Calculated properties

With AFQMC on cohesion (with the RPA's size correction), we obtain for SrCaAl4O8 (space group Imm2) an AFQMC atomization energy per atom of 6.198 eV per atom and a correlation fraction of the cohesive energy (E_coh^corr/E_coh) of 28 %.